formula	symmetry	system	functional	remark	result
VPt3	Pm-3m	(221) surface	r²SCAN	-	workfunction 4.86 eV
orthorhombic LiMnPO4	Cmcm	-	r2SCAN+U	-	modulus of the manganese nuclear quadrupole coupling e²Qq/h 24.1 MHz; highest Mn NQR frequency 6.57 MHz; electric field gradient V_zz at P -1.49 ×10²¹ V/m²; phosphorus electric field gradient (EFG) asymmetry parameter 0.83
CdGa4As4Se	R3m	-	Boltzmann equation in r2SCAN+rVV10	-	fractional contribution of intermode tunnelling to κ_ph at room temperature from the phonon Boltzmann equation in r2SCAN 1.11 %; max/min LTC anisotropy at room temperature (DFT-r2SCAN + BTE) 2.74; lowest directional κ_L at room temperature (r2SCAN, phonon BTE) 5.10 W/m·K; average relative linewidth ⟨Γ/ω⟩ at room temperature from the r2SCAN phonon Boltzmann equation 0.90 %; average lattice thermal conductivity at room temperature (r2SCAN+rVV10) 11.01 W/m·K
La3Sc5	Cmmm	-	r²SCAN	-	average volume per atom 29.0 A^3/atom
monoclinic MoO3	Pc	at 300 kelvin	r²SCAN	-	frequency below which phonons contribute 50% of κ_L 84 1/cm; frequency below which phonons contribute 90% of κ_L 262 1/cm
cubic Cu2Se	Pn-3m	-	LDA	without LO-TO splitting	ω_max(Γ) 359 1/cm
monoclinic Y(OH)Se	P2_1/m	-	HSE	-	computed band-gap energy 3.07 eV
tetragonal Hf2MnAu	P4/mmm	-	r²SCAN	-	average volume per atom 18.5 A^3/atom
KPrTe2 (10-14) with a tetragonal MoO2 (100) overlayer	-	-	r2SCAN+rVV10	this method failed a lab check: work of separation	separation work 0.838 J m⁻²
orthorhombic Nd2Zr3O8Br2	Pbcn	-	r2SCAN+rVV10	-	bulk elastic modulus 80 GPa
monoclinic Hf2WAl2Ga	C2/m	-	HISS+SOC	-	average volume per atom 17.2 A^3/atom
orthorhombic Cu3InO6	Cmmm	-	r2SCAN shifted to the HSE06 gap	-	computed offset of the absorption onset above the band gap 0.08 eV; optical absorption edge at 10 μm⁻¹ (direct transitions only) 2.33 eV; optical absorption coefficient for vertical transitions at a wavelength of 589 nm 3.7 per μm; η_max of an ideal 0.5 μm thick solar cell (direct transitions only) 23.2 %